First-principles data

DFT (PBE) gives GeMgN₂ (P3m1) a unit cell volume (4 atoms) of 49.30 Å³.

DFT (PBE) gives Mg₃In₂ intermetallic (R3̄m) a unit cell volume (hexagonal axes) of 364.5 Å³ and a number of atoms in the cell of 15.

r2SCAN+rVV10 gives CsNpCuPo3 (Cmcm) a unit cell volume (24 atoms) of 883.0 Å³.

DFT (r2SCAN) predicts that cadmium gold gallium oxide (Cd₂AuGaO₄) (P3̄m1) has a unit cell volume of 106.4 Å³ and a number of formula units Z of 1.

SCAN+rVV10 predicts that cesium potassium osmium oxide (CsKOsO₄) (I4̄) has a unit cell volume of 347.3 Å³ and a number of formula units Z of 2.

DFT (r2SCAN) gives InGa4 (Fmmm) a unit cell volume (20 atoms) of 393.2 Å³ and a volume per atom of 19.66 Å³.

r2SCAN+U+rVV10 gives inverse trirutile Cr₂O₆W (P4₂/mnm) a unit cell volume (18 atoms) of 185.8 Å³.

rev-vdW-DF2 predicts that Br₂NbO (C2) has a unit cell volume of 367.8 Å³, a number of formula units Z of 4 and a volume per atom of 22.99 Å³.

PET-OMat-S (machine-learned potential) gives vacancy-ordered double perovskite Br₆Cs₂Sn a unit cell volume (Z = 4) of 1434 Å³.

PET-OMAD-S (machine-learned potential) gives Be₂Cd₃S₄Te (I4̄m2) a unit cell volume of 429.5 Å³ and a number of formula units Z of 2.

DFT (r2SCAN) predicts that gold aluminum oxide (AuAlO₂) (P3m1) has a unit cell volume of 51.94 Å³, a number of formula units Z of 1 and a volume per atom of 12.99 Å³.

DFT (PBEsol) predicts that CGeSZn (Pmm2) has a unit cell volume (Z = 1) of 61.84 Å³.

DFT (PBEsol) gives In₈Ga intermetallic (I4/mmm) a unit cell volume of 445.7 Å³, a number of formula units Z of 2 and a volume per atom of 24.76 Å³.

r2SCAN+U gives CuSiO3 (Cmc21) a unit cell volume of 466.4 Å³ and a number of formula units Z of 8.

r2SCAN+rVV10 predicts that Br₂ClK (P2/m) has a unit cell volume (4 atoms) of 138.8 Å³.

rMS-RPBEl predicts that GeH₆Zn (R3̄) has a unit cell volume (hexagonal axes, 24 atoms) of 251.0 Å³.